Calculated properties

compound & space group & functional & result & experiment \\
\hline
CuC2N2S2 & C2/m & PBEsol+DMFT & electronic specific heat coefficient 20.160 mJ/(mol K²) & - \\
NbNi9Cu2 & P4/mmm & r²SCAN & ΔE$_{hull}$ 40 meV per atom; cohesive energy E$_c$ 4.73 eV atom⁻¹; density of states at the Fermi energy 0.73 per eV per atom; band-structure Sommerfeld coefficient γ$_{band}$ 20.6 mJ/(mol K²); mass per unit volume 9.28 g cm⁻³ & - \\
IrTi$_6$P$_2$ & P$\bar{6}$2m & r²SCAN & ΔE$_{hull}$ 91 meV per atom; cohesive energy E$_c$ 5.61 eV atom⁻¹; density of states at the Fermi energy 0.74 per eV per atom; band-structure Sommerfeld coefficient γ$_{band}$ 15.75 mJ/(mol K²); mass per unit volume 6.48 g cm⁻³; ΔH$_f$ (incl. SOC) -0.948 eV atom⁻¹ & - \\
InCo$_6$Ni & P4/mmm & PBEsol+DMFT & electronic specific heat coefficient 114.72 mJ/(mol K²) & - \\
ordered Sc$_{0.75}$Ga$_{0.25}$N & Cmmm & PET-OMAD-S (machine-learned potential) & lowest Γ-point phonon frequency excluding acoustic modes (imaginary reported as negative) 103.4 cm⁻¹; average linear thermal expansion coefficient at 300 K 11.33 10⁻⁶/K; heat-capacity-weighted average of the mode Grüneisen parameters at 300 K 2.297; C$_p$ at 300 K 39.22 J/(mol K); standard entropy at 298.15 K 34.60 J/(mol K) & - \\
hexagonal close-packed palladium (Pd) & - & PBEsol+DMFT & electronic specific heat coefficient 7.896 mJ/(mol K²) & Pd (Fm-3m): Sommerfeld coefficient = 9.4 mJ/(mol K²) \\
quadruple perovskite Mn$_7$PrO$_{12}$ & R$\bar{3}$ & r2SCAN+U & ΔE$_{hull}$ 12 meV per atom; density of states at the Fermi energy 0.11 per eV per atom; band-structure Sommerfeld coefficient γ$_{band}$ 5.0 mJ/(mol K²); mass per unit volume 5.70 g cm⁻³; net magnetic moment excluding 4f moments 28.00 μB per formula unit & - \\
NbNi2Zn & P4/mmm & r²SCAN & ΔE$_{hull}$ 46 meV per atom; cohesive energy E$_c$ 4.52 eV atom⁻¹; density of states at the Fermi energy 0.56 per eV per atom; band-structure Sommerfeld coefficient γ$_{band}$ 5.24 mJ/(mol K²); mass per unit volume 8.94 g cm⁻³ & - \\